Computed values

At the r2SCAN+rVV10 with HSE06 band edges level, Fm-3m NaCl(110) on I41/a SrAu2O4(110) shows a barrier height for holes going from NaCl to SrAu2O4 of -1.43 eV and a barrier height for electrons going from SrAu2O4 to NaCl of 2.13 eV.
According to r2SCAN+rVV10 with HSE06 band edges, F-43m LiAlSi(110) on Pa-3 MgTe2(110) has a barrier height for holes going from LiAlSi to MgTe2 of 1.32 eV and a barrier height for electrons going from MgTe2 to LiAlSi of 0.0395 eV.
According to r2SCAN+rVV10 with HSE06 band edges, Fm-3m CaF2(110) on R-3 CaSnO3(01-12) has a barrier height for holes going from CaF2 to CaSnO3 of -2.52 eV and a barrier height for electrons going from CaSnO3 to CaF2 of 2.17 eV.
According to r2SCAN+rVV10 with HSE06 band edges, the cubic ZnS(110)/monoclinic Nb2O5(100) interface has a barrier height for holes going from ZnS to Nb2O5 of 2.21 eV and a barrier height for electrons going from Nb2O5 to ZnS of 1.51 eV.
According to r2SCAN+rVV10 with HSE06 band edges, the tetragonal CuAlS2(110)/cubic PbS(110) interface has a barrier height for holes going from CuAlS2 to PbS of -0.41 eV.
According to r2SCAN+rVV10 with HSE06 band edges, the tetragonal Ba2SnO4(001)/anti-Ruddlesden-Popper Ca4P2O(001) interface has a barrier height for holes going from Ba2SnO4 to Ca4P2O of -2.71 eV and a barrier height for electrons going from Ca4P2O to Ba2SnO4 of -0.325 eV.
According to r2SCAN+rVV10 with HSE06 band edges, the hexagonal InN(11-20)/cubic TiCoSb(110) interface has a barrier height for holes going from InN to TiCoSb of -0.864 eV and a barrier height for electrons going from TiCoSb to InN of -1.58 eV.
According to r2SCAN+rVV10 with HSE06 band edges, the orthorhombic CaCl2(010)/orthorhombic Zn2SnO4(100) [spinel (110)] interface has a barrier height for holes going from CaCl2 to Zn2SnO4 of 0.801 eV and a barrier height for electrons going from Zn2SnO4 to CaCl2 of 5.03 eV.
According to r2SCAN+rVV10 with HSE06 band edges, I-42d CuInS2(101) on Pnma YCuS2(100) has a barrier height for holes going from CuInS2 to YCuS2 of 0.645 eV and a barrier height for electrons going from YCuS2 to CuInS2 of -0.818 eV.
At the r2SCAN+rVV10 with HSE06 band edges level, the rock-salt LiF(100)/hexagonal AgCoO2(0001) interface shows a barrier height for holes going from LiF to AgCoO2 of -5.03 eV and a barrier height for electrons going from AgCoO2 to LiF of 4.03 eV.
At the r2SCAN+rVV10 with HSE06 band edges level, the orthorhombic ScAlN2(010) [wurtzite (10-10)]/trigonal SiO2(01-11) interface, coincidence cell 3 shows a barrier height for holes going from ScAlN2 to SiO2 of 3.07 eV and a barrier height for electrons going from SiO2 to ScAlN2 of -0.580 eV.
At the DFT-HSE06 level, I-42d ZnSnAs2(110) on P-4m2 AlInP2(100) [zincblende (110)] (remark: not checked against measurements) shows a barrier height for holes going from ZnSnAs2 to AlInP2 of 0.73 eV and a barrier height for electrons going from AlInP2 to ZnSnAs2 of -0.80 eV.
According to r2SCAN+rVV10 with HSE06 band edges, the zircon-type HfSiO4(110)/fergusonite PrNbO4(010) interface (remark: 4f levels left out) has a barrier height for holes going from HfSiO4 to PrNbO4 of -0.123 eV and a barrier height for electrons going from PrNbO4 to HfSiO4 of 1.93 eV.
At the r2SCAN+rVV10 with HSE06 band edges level, F-43m GaAs(110) on Imma SiB3(110) shows a barrier height for holes going from GaAs to SiB3 of 0.780 eV and a barrier height for electrons going from SiB3 to GaAs of -0.104 eV.
At the r2SCAN+rVV10 with HSE06 band edges level, the cubic PbTe(100)/X1-La2SiO5(010) interface shows a barrier height for holes going from PbTe to La2SiO5 of 2.56 eV and a barrier height for electrons going from La2SiO5 to PbTe of -3.29 eV.
According to r2SCAN+rVV10 with HSE06 band edges, the monoclinic V2O5(001)/cubic MgS(100) interface has a barrier height for holes going from V2O5 to MgS of -2.17 eV and a barrier height for electrons going from MgS to V2O5 of -3.17 eV.
At the r2SCAN+rVV10 with HSE06 band edges level, the cubic La2Hf2O7(110)/cubic ScPdSb(110) interface shows a barrier height for holes going from La2Hf2O7 to ScPdSb of -3.91 eV and a barrier height for electrons going from ScPdSb to La2Hf2O7 of 1.60 eV.
At the r2SCAN+rVV10 with HSE06 band edges level, the zircon-type CaCrO4(100)/zircon-type GdVO4(100) interface (remark: 4f levels left out) shows a barrier height for holes going from CaCrO4 to GdVO4 of -0.156 eV and a barrier height for electrons going from GdVO4 to CaCrO4 of -1.06 eV.
At the r2SCAN+rVV10 with HSE06 band edges level, the cubic AlAs(110)/tetragonal AlGaAs2(100) [zincblende (110)] interface (remark: not checked against measurements) shows a barrier height for holes going from AlAs to AlGaAs2 of -0.31 eV and a barrier height for electrons going from AlGaAs2 to AlAs of -0.08 eV.
According to r2SCAN+rVV10 with HSE06 band edges, Cmcm CaSO4(100) on I41/amd CaCrO4(100) has a barrier height for holes going from CaSO4 to CaCrO4 of -0.185 eV and a barrier height for electrons going from CaCrO4 to CaSO4 of 4.47 eV.
According to r2SCAN+rVV10 with HSE06 band edges, P63mc InN(10-10) on F-43m BN(110) has a barrier height for holes going from InN to BN of 0.807 eV and a barrier height for electrons going from BN to InN of -4.30 eV.
According to r2SCAN+rVV10 with HSE06 band edges, the cubic LaAlO3(110)/orthorhombic NdGaO3(100) interface (remark: 4f levels left out) has a barrier height for holes going from LaAlO3 to NdGaO3 of 0.190 eV and a barrier height for electrons going from NdGaO3 to LaAlO3 of -0.616 eV.
At the r2SCAN+rVV10 with HSE06 band edges level, Pnma SrSnO3(010) on Pa-3 RuS2(100) shows a barrier height for holes going from SrSnO3 to RuS2 of -0.850 eV and a barrier height for electrons going from RuS2 to SrSnO3 of 0.975 eV.
According to r2SCAN+rVV10 with HSE06 band edges, the cubic MgS(100)/cubic Ho2O3(100) interface (remark: 4f levels left out) has a barrier height for holes going from MgS to Ho2O3 of 0.979 eV and a barrier height for electrons going from Ho2O3 to MgS of -0.723 eV.
At the r2SCAN+rVV10 level, the cubic CuBr(110)/cubic SiGe(110) interface (remark: not checked against measurements) shows a barrier height for holes going from CuBr to SiGe of 0.01 eV and a barrier height for electrons going from SiGe to CuBr of 0.19 eV.
According to r2SCAN+rVV10 with HSE06 band edges, the tetragonal La2O2Te(103)/tetragonal Nd2O2Te(103) interface (remark: 4f levels left out) has a barrier height for holes going from La2O2Te to Nd2O2Te of 0.0214 eV and a barrier height for electrons going from Nd2O2Te to La2O2Te of 0.466 eV.
According to r2SCAN+rVV10 with HSE06 band edges, the orthorhombic SiSe2(110)/orthorhombic CsPbBr3(010) interface has a barrier height for holes going from SiSe2 to CsPbBr3 of -0.682 eV.
At the r2SCAN+rVV10 with HSE06 band edges level, the cubic ZnS(100)/rhombohedral BaSnF6(10-10) interface shows a barrier height for holes going from ZnS to BaSnF6 of 5.55 eV and a barrier height for electrons going from BaSnF6 to ZnS of 1.20 eV.
According to r2SCAN+rVV10 with HSE06 band edges, Fm-3m KBr(100) on R-3 Y6WO12(01-12), fit 2 has a barrier height for holes going from KBr to Y6WO12 of -0.287 eV and a barrier height for electrons going from Y6WO12 to KBr of 0.812 eV.
At the r2SCAN+rVV10 level, I-42d CdSnAs2(100) on P-4m2 InGaAs2(001) [zincblende (100)], fit 4 (remark: not checked against measurements) shows a barrier height for holes going from CdSnAs2 to InGaAs2 of -0.05 eV and a barrier height for electrons going from InGaAs2 to CdSnAs2 of -0.29 eV.
At the r2SCAN+rVV10 with HSE06 band edges level, the scheelite-type ZrGeO4(001)/ferroelectric orthorhombic ZrO2(100) interface shows a barrier height for holes going from ZrGeO4 to ZrO2 of -0.381 eV and a barrier height for electrons going from ZrO2 to ZrGeO4 of -0.0593 eV.
According to r2SCAN+rVV10 with HSE06 band edges, the monoclinic As2Se3(010)/orthorhombic Zn2SnO4(010) [spinel (110)] interface has a barrier height for holes going from As2Se3 to Zn2SnO4 of 1.64 eV and a barrier height for electrons going from Zn2SnO4 to As2Se3 of 0.786 eV.